HfNbP (Pnma) was studied in r2SCAN, where its permittivity at 633 nm (ε1) equals 4.7 and its permittivity at 633 nm (ε2) equals 25. Within r2SCAN, Ca$_8$Pd$_2$Au$_3$ (Cmmm) is found to have a permittivity at 633 nm (ε1) of -11 and a permittivity at 633 nm (ε2) of 8.0. TaNb$_3$C$_2$As$_2$ (P3m1) was studied in r2SCAN, where its permittivity at 633 nm (ε1) equals -1.2 and its permittivity at 633 nm (ε2) equals 23. Within r2SCAN, EuAuCd (Pnma) is found to have a permittivity at 633 nm (ε1) of -7.2 and a permittivity at 633 nm (ε2) of 14. Within r2SCAN, Mn$_2$CoNi (P4/mmm) is found to have a permittivity at 633 nm (ε1) of 3.8 and a permittivity at 633 nm (ε2) of 17. Within r2SCAN, CaY5Al4 (P4/mmm) is found to have a permittivity at 633 nm (ε1) of -3.9 and a permittivity at 633 nm (ε2) of 23. Sr$_3$Mg$_9$Zn$_2$ (Immm) was studied in r2SCAN, where its permittivity at 633 nm (ε1) equals -15 and its permittivity at 633 nm (ε2) equals 12. Within r2SCAN, Sc$_4$Ni$_2$RuIn (R$\bar{3}$m) is found to have a permittivity at 633 nm (ε1) of 5.2 and a permittivity at 633 nm (ε2) of 11. LuRuH$_4$ (Ama2) was studied in r2SCAN, where its permittivity at 633 nm (ε1) equals 10 and its permittivity at 633 nm (ε2) equals 4.1. Within r²SCAN+rVV10, La$_5$PTe$_5$ (C2/m) is found to have a permittivity at 633 nm (ε1) of 7.9 and a permittivity at 633 nm (ε2) of 2.0. CaPd4Zn8 (I4/mmm) was studied in r2SCAN, where its permittivity at 633 nm (ε1) equals -11 and its permittivity at 633 nm (ε2) equals 8.2. Within r2SCAN, YHf$_2$Cu$_6$ (P6/mmm) is found to have a permittivity at 633 nm (ε1) of -14 and a permittivity at 633 nm (ε2) of 20.